Simulation summary

Calculations on RhAl (P-6m2, #187) with DFT-PBE yield a unit cell volume of 28.74 Å³, a number of formula units Z of 1 and a volume per atom of 14.37 Å³.
With PET-OMAD-S (machine-learned potential), we obtain for V6C3N (R3) a unit cell volume (hexagonal axes, 30 atoms) of 294.7 Å³.